Calculated properties

rhodochrosite (MnCO3) (R-3c), (10-14) surface, ending in O over MnCO
functional: r2SCAN+U
energy of occupied surface states above the valence band maximum: 0.23 eV
mean tensile surface stress (τ11 + τ22)/2: 1.4 N/m

P-3m1 Co2AlSi2(11-20) on P21/c ZrO2(11-1)
functional: r2SCAN+rVV10
minimum atom–atom distance between film and substrate: 1.77 Å
interface dipole (ID): 1.06 eV

Sr1.5Ba1.5V2O8 (#166), random mixed crystal
functional: HSE06
theoretical band gap including spin-orbit coupling: 5.32 eV
theoretical direct band gap: 5.57 eV
theoretical band gap bowing parameter: 0.03 eV

K3AgSe2 (#167)
functional: r2SCAN+rVV10
m* of holes parallel to the (001) plane: 9.9 m_e
mh* along c: 2.6 m_e

C15H18BrNO3 (#4)
functional: r2SCAN+rVV10 shifted to the HSE06 gap
index of refraction at 589 nm approximately perpendicular to the bc-plane: 1.68
refractive index at 589 nm for light polarized along b: 1.72
refractive index at 589 nm at 7° to the c axis: 1.80

Li2In2SiSe6 (#9), interstitial H
functional: r2SCAN+rVV10 with HSE06 band edges
zero-phonon line (ZPL) for hole capture at q = -1: 1.83 eV
relaxation energy E_rel (hole capture, initial charge -1): 0.55 eV
mean energy of the phonons coupled to hole capture by a centre of charge -1: 21 meV
Huang–Rhys factor S (lower bound, hole capture, q = -1): 26.1
crossing-point barrier for nonradiative multiphonon hole capture by the center in charge state -1: 0.74 eV
vertical emission energy for radiative hole capture by the -1 state: 1.28 eV

Ca3Zn3Si (#12)
functional: r²SCAN
hyperbolic bandwidth: 0.00 eV
average interband dielectric loss factor ε″ over the 800–2500 nm band: 27

Li2OsO5 (Cc)
functional: r2SCAN shifted to the HSE06 gap
direct absorption edge (α = 1 μm⁻¹): 2.99 eV
theoretical absorption onset relative to the band gap: 0.12 eV
direct absorption edge (α = 10 μm⁻¹): 3.18 eV
direct optical absorption coefficient α at λ = 589 nm: 0.00 per μm
maximum theoretical PV efficiency for a 0.5-micrometer-thick absorber (direct absorption only): 4.2 %

WPd6Cu5 (#65)
functional: r²SCAN
W 5d PDOS per atom integrated over occupied states: 4.7
W 5d-band center vs. EF (occupied states): -3.76 eV
Pd 4d PDOS per atom integrated over occupied states: 9.3
Pd 4d-band center vs. EF (occupied states): -3.39 eV
Cu 3d PDOS per atom integrated over occupied states: 9.8
Cu 3d-band center vs. EF (occupied states): -2.52 eV

KNaGdTaO5 (#129), neutral K vacancy, K-rich
functional: r²SCAN
formation energy: 3.64 eV

BaGaSbO5 (#15), hole transport
functional: r2SCAN with spin–orbit coupling
(S²σ/τ)_max at room temperature: 12 ×10¹⁰ W/(m K² s)
(S²σ/τ)_max at T = 600 K: 17 ×10¹⁰ W/(m K² s)
(S²σ/τ)_max at T = 900 K: 18 ×10¹⁰ W/(m K² s)

amorphous Hf55La39Zr6 oxide
functional: r2SCAN with HSE06's shift
remark: a learned potential made the glass
theoretical optical gap E_opt from Tauc extrapolation: 5.366 eV
real part of the refractive index at 633 nm: 2.077

G-phase Ta6Co16Ge7
functional: r²SCAN
remark: metallic, and in good metals electrons carry most of the heat
B/G ratio: 1.88
speed of longitudinal sound waves: 5.70 km/s
vt: 3.18 km/s
mean sound velocity vm: 3.54 km/s
Debye temperature: 454 K
minimum phonon thermal conductivity: 1.2 W/mK

P63mc Ru7B3(0001) on Pnma Cd2GeAs4(100)
functional: r2SCAN+rVV10
minimum atom–atom distance between film and substrate: 2.38 Å
interface dipole (ID): 0.08 eV

Pd6CuCd5(001) (#71)
functional: r²SCAN
E_vac − EF: 4.21 eV

MoZn (#139), +2% biaxial strain in the (100) plane, other dimensions held
functional: PET-OMAD-S (machine-learned potential)
strain energy: 13.69 meV/atom
⟨σ∥⟩ (tension positive): 7.123 GPa